Simulation summary

crystal & space group & system & functional & remark & result \\
\hline
Rb₂Am₃O₆ & C2/m & - & r²SCAN & - & Js 0.91 T; spin polarisation at the Fermi level 100 % \\
AgCuGeSe₃ & Cc & - & r²SCAN & - & formation enthalpy -0.26 eV per atom \\
α-Al₂O₃ & R3̄c & O–F defect pair (Oᵢ–F_{O}) & HSE & the host may rearrange around F_O–O_i(+2); the host may rearrange around O_i(+2) & association energy (energy cost of separating the pair) for EF at the VBM 0.03 eV \\
SrIr₂Si₂ & I4/mmm & -1.5% uniaxial deformation along [100] & HSE & - & theoretical VBM–CBM gap 0.00 eV \\
AlVO3 & R-3 & - & r2SCAN+U & - & volume per atom 9.3 A^3/atom \\
film of Au (111) on Al₂Ge₂O₇ (110), fit 3 & - & - & r2SCAN+rVV10 & - & shortest nearest-neighbor distance across the interface 2.31 Å; interfacial dipole energy -1.40 eV \\
LiLa₂CuO₂S₂ & P4̄m2 & - & r2SCAN+D4 & - & volume per atom 16.9 A^3/atom \\
MgCd₂PbSSe₃ & Pm & in the MgCd₂HgSSe₃ lattice & HSE & - & wavenumber of the lowest-lying optical phonon at the Brillouin zone centre (negative if imaginary) 17.27 1/cm \\
Ba₂Au₄GaSi₃ & P4̄m2 & - & r²SCAN & - & mean atoms-in-molecules (AIM) charge on Ba 1.29 e; mean atoms-in-molecules (AIM) charge on Au -0.94 e; mean atoms-in-molecules (AIM) charge on Ga 0.40 e; mean atoms-in-molecules (AIM) charge on Si 0.26 e \\
TiRhGa₅ & P4/mmm & - & r²SCAN & - & shear modulus G 44.8 GPa; modulus of elasticity 119 GPa; Poisson's ratio σ 0.33; volumetric mass density 7.43 g/cm³; bulk modulus (K) 119 GPa; universal anisotropy 0.48 \\
AgPoF₆ & Fm3̄m & - & r²SCAN & - & ε′(633 nm) -0.25; dielectric loss factor ε″ at 633 nm wavelength 0.19 \\
MgCoZn12 & C2/m & - & r²SCAN & - & mean atoms-in-molecules (AIM) charge on Mg 1.56 e; mean atoms-in-molecules (AIM) charge on Co -0.66 e; mean atoms-in-molecules (AIM) charge on Zn -0.07 e \\
ZnIn₂ & Fm3̄m & - & r2SCAN+SOC & doubtful & D(E) averaged from about 0.4 eV below to about 0.4 eV above EF 0.295 states/eV per atom \\
alpha-PbO2-type SnO2 & Pbcn & - & r²SCAN & - & max. principal κL (300 K, BTE, r2SCAN) 31.05 W m-1 K-1 \\
C₂H₃CuN₄S & P2₁/c & - & r2SCAN+rVV10 & - & elastic stiffness C11 52.9 GPa; elastic stiffness C12 19.4 GPa; elastic stiffness C13 27.0 GPa; elastic stiffness C22 35.6 GPa; elastic stiffness C23 19.1 GPa; elastic stiffness C33 44.3 GPa \\
ScSbO3 & R-3 & temperature: 300 & r2SCAN+rVV10 & - & average lattice thermal conductivity κL at 300 K without isotope scattering (Boltzmann transport equation, r2SCAN) 15.20 W m-1 K-1; four-phonon (4ph) share of scattering among the phonons responsible for heat transport at 300 K from the Peierls–Boltzmann equation in r2SCAN 3.4 %; phonon MFP at 50% of cumulative κL at 300 K from the Boltzmann transport equation with r2SCAN 107.4 nm \\